With DFT-r2SCAN, we obtain for ordered AlSb<sub>0.25</sub>As<sub>0.75</sub> (P-43m) a CBM effective mass of 0.20 mₑ.